Computed values

PBE+D3 predicts that triclinic C6N2S2Cl8 in #2 has a mean atomic volume of 21.6 Å³/atom.
r²SCAN predicts that cubic VKF6 in #225 has a crystal density of 1.95 g/cm^3, a ΔE vs. competing phases of 29 meV atom⁻¹ and a cohesive energy of 4.41 eV atom⁻¹.
r²SCAN gives monoclinic GaCd2Si2As5 in #5 a crystal density of 5.07 g/cm^3, a ΔE vs. competing phases of 27 meV atom⁻¹ and a cohesive energy of 3.09 eV atom⁻¹.
r2SCAN+rVV10 gives Cs3CuO3 in P63/m a crystal density of 4.76 g/cm^3 and a cohesive energy of 3.34 eV atom⁻¹.
r²SCAN predicts that Ra2BiTaO6 in I4/m has a Fröhlich polaron coupling constant αe of conduction-band electrons of 2.36 and a Fröhlich polaron binding energy for electrons of 162.5 meV.
r2SCAN+rVV10 predicts that NiZr2S4 in C2/m (no spin) has a crystal density of 4.53 g/cm^3 and a cohesive energy of 5.73 eV atom⁻¹.
GW (G₀W₀@r2SCAN) gives K2Ca2NF3 in R-3m a computed band gap of 3.39 eV.
Boltzmann equation in PET-MAD, on a structure that the potential relaxed and DFT didn't predicts that orthorhombic MgNaSbO4 in #74 (temperature: 300) has a relative coherence contribution to the lattice thermal conductivity at 300 K (BTE, machine-learned potential) of 3 %, a proportion of heat-carrying phonon scattering due to 4-phonon interactions at 300 K (Peierls-Boltzmann equation, machine-learning force field) of 4 % and a mean free path above which phonons carry half of the heat at 300 K (Boltzmann transport, machine-learned potential) of 38.2 nm.
RPBE gives Li2PtS2 in Immm (compare: mixture) a RPBE equilibrium volume of 19.14 Å³/atom and a RPBE formation energy of -0.853 eV atom⁻¹.
r2SCAN+rVV10 predicts that MoTe2O7 in Pmn21 has a ΔEf of -1.48 eV atom⁻¹.
r2SCAN+rVV10 predicts that triclinic Cr2Tl2O7 in #2 has a total magnetic moment per atom of 0.00 Bohr magnetons per atom.
HSE06 with spin-orbit coupling predicts that tetragonal PbTeO3 in #76 has a HSE06 conduction-band-edge Rashba constant of 0.66 eV Å, a fraction of the CBM spin texture along a single axis (HSE06) of 42 %, an overall single-axis fraction of the CBM spin texture (HSE06) of 41 %, a valence-band-edge valley splitting calculated with HSE06 of 0.000 meV and a difference between the minimum direct gap and the fundamental gap (HSE06+SOC) of 0.33 eV.
LDA+SOC gives trigonal ordered Mg0.5Cd0.5Se in #156 a mh* (harmonic average over directions) of 0.297 m_e.
GGA-PBEsol predicts that B4 MgSe has a wavenumber of the lowest-lying optical phonon at the Brillouin zone centre (negative if imaginary) of 53.71 cm⁻¹, an isotropic average of the lattice thermal conductivity tensor at 300 K of 16.50 W/m-K, an in-plane (⊥ c) lattice thermal conductivity at 300 K of 15.32 W/m-K, a lattice thermal conductivity parallel to c (300 K) of 18.87 W/m-K and a directionally averaged lattice thermal conductivity at 300 K without isotope scattering of 17.63 W/m-K.
MACE-MPA-0 (machine-learned potential) gives tetragonal BNbS4 in #141 an elastic constant C44 of 39.64 GPa, a maximum zone-centre phonon frequency ω_max of the modelled cell of 585.6 cm⁻¹, a Poisson's ratio (Voigt–Reuss–Hill average) of 0.340, a longitudinal wave velocity of the polycrystalline aggregate of 6.288 km/s, a shear sound speed (polycrystalline) of 3.095 km/s and a Debye characteristic temperature from elastic data of 396.6 K.
r2SCAN+rVV10 gives orthorhombic PbRb2O3 in #36 a modulus of rigidity (G) of 18 GPa and an E of 48 GPa.